Calculated properties

| crystal | symmetry | functional | result |
|---|---|---|---|
| Sc$_2$CrB$_6$ | Pbam | r²SCAN | unit-cell volume (36 atoms) 335.5 Å³ |
| iron arsenide | I4$_1$md | PBEsol | unit-cell volume (8 atoms) 108.6 Å³; volume per atom 13.58 Å³ |
| Hg$_2$Zn$_3$Te$_5$ | Cm | PBEsol | unit-cell volume 606.3 Å³; number of formula units Z 2 |
| LuSbO$_4$ | C2/c | PBEsol | unit-cell volume (24 atoms) 286.0 Å³ |
| GaB$_2$NSb$_2$ | P3m1 | HISS | unit-cell volume 94.42 Å³; number of atoms in the cell 6 |
| Th2Hg3Sn3 | Pmmm | r²SCAN | unit-cell volume 208.2 Å³; number of atoms in the cell 8; volume per atom 26.03 Å³ |
| LiRbS | P42/mmc | r²SCAN | unit-cell volume (Z = 2) 182.2 Å³ |
| gold diantimonide | Pa$\bar{3}$ | r²SCAN | unit-cell volume (Z = 4) 305.4 Å³; volume per atom 25.45 Å³ |
| CaPd$_5$ | P6/mmm | LDA | unit-cell volume (6 atoms) 102.1 Å³; volume per atom 17.02 Å³ |
| Cd3S2Se | C2/m | PET-MAD-S 1.6 (machine-learned potential) | unit-cell volume 506.3 Å³; number of formula units Z 4 |
| polar orthorhombic hafnium oxide | Pca2$_1$ | LDA | unit-cell volume 127.7 Å³; number of formula units Z 4 |
| PbRuO$_3$ | P6$_3$/mmc | SevenNet-l3i5 (machine-learned potential) | unit-cell volume 391.5 Å³; number of atoms in the cell 30; volume per atom 13.05 Å³ |
| In$_3$AlSb$_4$ | P3m1 | PBE | unit-cell volume 280.7 Å³; number of formula units Z 1; volume per atom 35.09 Å³ |
| B20 PtAl | P2$_1$3 | PBEsol | unit-cell volume 115.1 Å³; number of formula units Z 4; volume per atom 14.39 Å³ |
| TiPt$_3$Au$_2$ | Cmmm | PET-OMat-S (machine-learned potential) | unit-cell volume 193.8 Å³; number of atoms in the cell 12; volume per atom 16.15 Å³ |
| CoNi$_2$Ga | P4/mmm | MACE-MPA-0 (machine-learned potential) | unit-cell volume (4 atoms) 46.08 Å³ |
| Nb$_2$TaMo | Fm$\bar{3}$m | PBEsol | unit-cell volume 269.6 Å³; number of formula units Z 4 |
| V$_2$SiMoC$_4$ | P3m1 | PBEsol | unit-cell volume 90.54 Å³; number of atoms in the cell 8; volume per atom 11.32 Å³ |
| Mg5Cd3Hf4O16 | C2 | r²SCAN | unit-cell volume 701.7 Å³; number of formula units Z 2; volume per atom 12.53 Å³ |
| Pt$_2$ZrTeSe$_5$ | Cm | PBEsol | unit-cell volume 428.6 Å³; number of atoms in the cell 18 |
| Ac2HAsO2 | Imm2 | LDA | unit-cell volume 224.9 Å³; number of formula units Z 2 |
| Co$_2$MoSi$_3$ | P$\bar{4}$m2 | PET-OMat-S (machine-learned potential) | unit-cell volume (6 atoms) 81.71 Å³; volume per atom 13.62 Å³ |
| Mo$_3$SnS$_7$Te | P3m1 | rVV10 | unit-cell volume (Z = 1) 246.6 Å³ |
| beta-NaFeO2-type lithium thiogallate | - | B3LYP | unit-cell volume (16 atoms) 333.6 Å³ |